HfFe2 [Fd-3m]; r2SCAN; cell volume V (24 atoms): 347.4 Å³
rhombohedral GeSe; r2SCAN; cell volume V (hexagonal axes, 6 atoms): 140.6 Å³
K2CoIO6 [I4/mmm]; r2SCAN+rVV10; cell volume V (20 atoms): 242.4 Å³
ScZr8 [P6/mmm]; MACE-MPA-0 (machine-learned potential); cell volume V (Z = 1): 208.4 Å³
Sn3Ge [C2/m]; SevenNet-0 (machine-learned potential) (remark: doubtful: it relaxed to a cell whose proportions differ from the given one's by over 8%); cell volume V: 426.1 Å³; number of formula units Z: 4
SiSe2 [P42/mnm]; PBEsol; cell volume V: 125.9 Å³; number of atoms in the cell: 6; volume per atom: 20.99 Å³
HfTa2Nb4N7 [Cm]; PET-MAD-S 1.6 (machine-learned potential); cell volume V: 306.8 Å³; number of atoms in the cell: 28
Tl4C2TeSe [R3m]; PBEsol; cell volume V (hexagonal axes): 1217 Å³; number of formula units Z: 6; volume per atom: 25.35 Å³
GaAlNP [P3m1]; r2SCAN; cell volume V: 61.21 Å³; number of formula units Z: 1
Sn2S3 [C2/m]; rVV10; cell volume V: 239.9 Å³; number of atoms in the cell: 10
InAl5SbAs5 [Pmm2]; HSE06; cell volume V (Z = 1): 296.1 Å³
YSc4N5 [C2/m]; r2SCAN; cell volume V: 963.2 Å³; number of formula units Z: 8; volume per atom: 12.04 Å³
half-Heusler TiCoSb; AM05; cell volume V (Z = 4): 196.7 Å³
Na6AsPS8 [P-4]; PET-OMat-S+D3(BJ) (machine-learned potential); cell volume V: 329.2 Å³; number of formula units Z: 1; volume per atom: 20.57 Å³
Ca5Mg [P-6m2]; HSEsol+SOC; cell volume V: 238.8 Å³; number of formula units Z: 1; volume per atom: 39.81 Å³
YScZn2 [P4/mmm]; HSE06; cell volume V (4 atoms): 83.65 Å³